DFT results

compound	space group	functional	result
Mn1 Ru1 Ta1 Ti1	#216	DFT-r2SCAN	energy above hull 57 meV/atom; cohesive energy 5.97 eV/atom; states at Fermi level 0.25 per eV per atom; unenhanced Sommerfeld coefficient 2.36 mJ/(mol K²); density 11.12 g/cm³; formation energy with spin-orbit coupling -0.433 eV/atom
Al8 Cr4 Ho1	#139	DFT-r2SCAN	energy above hull 0.0 meV/atom; states at Fermi level 0.28 per eV per atom; unenhanced Sommerfeld coefficient 8.7 mJ/(mol K²); density 4.66 g/cm³; net moment without 4f moments 0.00 μB per formula unit
Ag3 Ge1 S4	#31	DFT-r2SCAN	energy above hull 33 meV/atom; cohesive energy 3.26 eV/atom; states at Fermi level 0.72 per eV per atom; unenhanced Sommerfeld coefficient 13.52 mJ/(mol K²); density 4.88 g/cm³
Al2 Cu1 Rh4 Sc1	#123	DFT-r2SCAN	energy above hull 12 meV/atom; cohesive energy 5.50 eV/atom; states at Fermi level 0.37 per eV per atom; unenhanced Sommerfeld coefficient 7.04 mJ/(mol K²); density 8.62 g/cm³
Fe1 O4 Zn3	#38	r2SCAN+U	energy above hull 35 meV/atom; states at Fermi level 0.03 per eV per atom; unenhanced Sommerfeld coefficient 0.48 mJ/(mol K²); density 5.47 g/cm³
C2 Nb1 Sc3 Sn2	#156	DFT-r2SCAN	energy above hull 37 meV/atom; cohesive energy 5.76 eV/atom; states at Fermi level 0.59 per eV per atom; unenhanced Sommerfeld coefficient 11.04 mJ/(mol K²); density 5.83 g/cm³; formation energy with spin-orbit coupling -0.723 eV/atom
Pt5 Sb1 Sc1	#123	DFT-r2SCAN	energy above hull 0.0 meV/atom; cohesive energy 5.81 eV/atom; states at Fermi level 0.12 per eV per atom; unenhanced Sommerfeld coefficient 1.89 mJ/(mol K²); density 15.67 g/cm³; formation energy with spin-orbit coupling -0.771 eV/atom
Co1 Mo1 Ti2	#123	DFT-r2SCAN	energy above hull 46 meV/atom; cohesive energy 5.15 eV/atom; states at Fermi level 0.79 per eV per atom; unenhanced Sommerfeld coefficient 7.44 mJ/(mol K²); density 7.17 g/cm³
Mg4Au2Zn	R-3m	DFT-r2SCAN	energy above hull 25 meV/atom; cohesive energy 2.60 eV/atom; states at Fermi level 0.28 per eV per atom; unenhanced Sommerfeld coefficient 4.69 mJ/(mol K²); density 6.96 g/cm³; formation energy with spin-orbit coupling -0.444 eV/atom
Cs1 I4 Sn1	#63	r2SCAN+rVV10	energy above hull 67 meV/atom; cohesive energy 2.55 eV/atom; states at Fermi level 0.25 per eV per atom; unenhanced Sommerfeld coefficient 3.54 mJ/(mol K²); density 4.62 g/cm³; formation energy with spin-orbit coupling -0.868 eV/atom
Co1 Cu7	#225	DFT-r2SCAN	energy above hull 66 meV/atom; cohesive energy 3.93 eV/atom; states at Fermi level 0.31 per eV per atom; unenhanced Sommerfeld coefficient 5.92 mJ/(mol K²); density 9.09 g/cm³
Ca2 P1 Sr1	#166	r2SCAN+rVV10	energy above hull 114 meV/atom; cohesive energy 3.22 eV/atom; states at Fermi level 0.34 per eV per atom; unenhanced Sommerfeld coefficient 3.16 mJ/(mol K²); density 2.09 g/cm³
Mg5Al	P1	DFT-r2SCAN	energy above hull 31 meV/atom; cohesive energy 2.00 eV/atom; states at Fermi level 0.39 per eV per atom; unenhanced Sommerfeld coefficient 5.46 mJ/(mol K²); density 1.93 g/cm³
ScTi2S4	C2/m	DFT-r2SCAN	energy above hull 49 meV/atom; cohesive energy 5.41 eV/atom; states at Fermi level 0.42 per eV per atom; unenhanced Sommerfeld coefficient 7.00 mJ/(mol K²); density 3.47 g/cm³
Mn4 Pt1 Zr5	#123	DFT-r2SCAN	energy above hull 138 meV/atom; cohesive energy 4.92 eV/atom; states at Fermi level 1.12 per eV per atom; unenhanced Sommerfeld coefficient 26.3 mJ/(mol K²); density 7.69 g/cm³; formation energy with spin-orbit coupling -0.214 eV/atom
Al3 La2 Mg1 Pt2	#8	DFT-r2SCAN	energy above hull 26 meV/atom; cohesive energy 4.89 eV/atom; states at Fermi level 0.79 per eV per atom; unenhanced Sommerfeld coefficient 14.88 mJ/(mol K²); density 7.36 g/cm³; formation energy with spin-orbit coupling -0.924 eV/atom